| crystal | space group | system | method | remark | result |
|---|---|---|---|---|---|
| Ag10S11Si3 | P-1 | interstitial S | r2SCAN with HSE06 band edges | - | E(-2/0) - E_VBM 1.96 eV; E_CBM - E(-2/0) 0.05 eV |
| monoclinic O2Zr | P2_1/c | Ti interstitial defect | DD-RSH-CAM | - | E(-2/-1) - E_VBM 5.87 eV; E_CBM - E(-2/-1) 0.40 eV |
| KNb3O8 | Cmcm | interstitial O | r2SCAN with HSE06 band edges | - | E(0/+1) - E_VBM 1.57 eV; E_CBM - E(0/+1) 2.56 eV; E(-2/0) - E_VBM 2.74 eV; E_CBM - E(-2/0) 1.38 eV |
| Na2Ba2UO2S4 | P-1 | Na vacancy | r2SCAN with HSE06 band edges | further charges may be stable | E(-1/0) - E_VBM 0.64 eV; E_CBM - E(-1/0) 1.92 eV |